First-principles data

[vdW-DF-cx] SrNiF4 (strontium nickel fluoride), (010)-oriented slab, about 7 Å thick, orientation given in the ordered crystal's axes, with hydrogen in place of the outermost fluorine: net magnetization = 0.33 μB per atom
[r2SCAN+SOC] MgMnP2O7 (No. 5): magnetocrystalline anisotropy energy per unit volume = 0.019 MJ/m³, magnetic anisotropy energy (MAE) = 0.014 meV per magnetic atom
[r2SCAN] Dy3CuSiSe7 (P63): effective longitudinal optical phonon frequency = 22 meV
[r2SCAN+rVV10] Mg8InBi6 (R-3): ρλ along the worst axis = 94.5 ×10⁻¹⁶ Ω m²
[r2SCAN] intermetallic Ir7Sn (No. 225) (remark: doubtful: it includes the strain energy of another functional's geometry): formation energy per atom = 0.02 eV/atom
[r2SCAN] KAl(CO3)2 (No. 148), at 300 kelvin: phononic part of the thermal conductivity = 5.4 W m⁻¹ K⁻¹, lattice thermal conductivity κ_pure of isotopically pure material = 5.4 W m⁻¹ K⁻¹, phonon thermal conductivity for a grain size of 100 nm = 4.2 W m⁻¹ K⁻¹, lattice thermal diffusivity = 2.5 mm²/s, heat capacity at constant volume (Cv) = 2.18 MJ/(m³ K), anharmonic phonon linewidth as a percentage of phonon frequency (weighted by heat capacity) = 1.9
[r2SCAN+U+rVV10] C12H24Ca2N6NiO24 (P-1): formation energy per atom = -0.94 eV/atom
[r2SCAN] intermetallic La2Pd4ZnAl3 (No. 115): DOS at EF = 0.69 per eV per atom
[r2SCAN] intermetallic LaPdAuAl2 (No. 129): ρλ along the worst axis = 41.2 ×10⁻¹⁶ Ω m²
[HSE06] AgCd2GaS4 (silver cadmium gallium sulfide) (No. 31), missing Cd atom (remark: further charges may be stable): trap level Et − Ev (2+/-) = 0.68 eV, trap depth Ec − Et (2+/-) = 1.54 eV, trap level Et − Ev (-/2-) = 0.83 eV, trap depth Ec − Et (-/2-) = 1.39 eV
[SOGGA] V6WPd (Cmmm) (remark: doubtful: it includes the strain energy of another functional's geometry): energy relative to the I4/mmm ordering = -23.95 meV per atom
[PBEsol on HSE06 bands] chalcopyrite AgGaS2, conduction-band electrons: high-energy cut-off of the phonon spectrum = 48 meV